DFT results

Q: What does r2SCAN give for TiTa4C4As [P63/mmc, No. 194]?
A: The mass density is 12.29 g/cm^3, the decomposition energy (negative if stable) is 55 meV/atom, the cohesion energy is 7.71 eV/atom and the electronic density of states at the Fermi level N(EF) is 0.32 per eV per atom.

Q: What does r2SCAN give for CuZn2GaS4 [I-42m]?
A: The mass density is 4.27 g/cm^3, the decomposition energy (negative if stable) is 3 meV/atom and the cohesion energy is 3.53 eV/atom.

Task: estimate the r²SCAN+rVV10 result for glassy Se-Sb (48 at.% Sb, balance Se) (remark: a learned potential made the glass).
Answer: ρ 5.35 g/cm^3

Task: estimate the r²SCAN+rVV10 result for glassy lanthanum aluminum hafnium oxide (La0.45Al0.39Hf0.16O1.58) (remark: a learned potential made the glass).
Answer: ρ 5.80 g/cm^3

Q: What does HSE06 give for YNaSSe [Cmmm]?
A: The mass density is 3.867 g/cm^3, the average nearest-neighbour interatomic distance is 2.735 Å, the cell parameter a is 9.192 Å, the lattice constant b is 10.43 Å, the unit-cell parameter c is 3.996 Å and the mean distance d_avg of the 4 nearest atoms from the Na site is 2.868 Å.

Q: What does r2SCAN give for La5YGe4 [I4/mcm, No. 140]?
A: The mass density is 6.19 g/cm^3, the decomposition energy (negative if stable) is 75 meV/atom, the cohesion energy is 4.78 eV/atom and the electronic density of states at the Fermi level N(EF) is 0.58 per eV per atom.

Q: What does r²SCAN+D3(BJ) give for Pd3TeSe5 [P3m1]?
A: The mass density is 7.607 g/cm^3, the average nearest-neighbour interatomic distance is 2.550 Å, the cell parameter a is 3.807 Å, the unit-cell parameter c is 14.64 Å and the mean distance d_avg of the 6 nearest atoms from the Pd site is 2.555 Å.

Task: estimate the r2SCAN result for HfOSe [P213, No. 198].
Answer: mass density 9.28 g/cm^3, decomposition energy (negative if stable) 65 meV/atom and cohesion energy 6.52 eV/atom

Task: estimate the HSE06 result for Hg8Cd7PdO16 [C2/m].
Answer: mass density 8.94 g/cm^3 and decomposition energy (negative if stable) 39 meV/atom

In experiments on NbO2 (I41/a), the density is 5.9 g/cm³ (X-ray) and the cohesive energy is 6.9272 eV per atom (tetragonal, 0 K).
Q: What does r²SCAN+rVV10 give for α-NbO2 [I41/a, No. 88]?
A: The mass density is 5.92 g/cm^3, the decomposition energy (negative if stable) is -37 meV/atom and the cohesion energy is 6.99 eV/atom.

Task: estimate the r2SCAN result for Ni5SbS2 [I4/mmm].
Answer: mass density 6.71 g/cm^3, decomposition energy (negative if stable) 40 meV/atom, cohesion energy 4.26 eV/atom and electronic density of states at the Fermi level N(EF) 0.62 per eV per atom

Q: What does r²SCAN+rVV10 give for Ag2HgGeSe4 [I-4]?
A: The mass density is 6.39 g/cm^3, the decomposition energy (negative if stable) is 16 meV/atom and the cohesion energy is 2.97 eV/atom.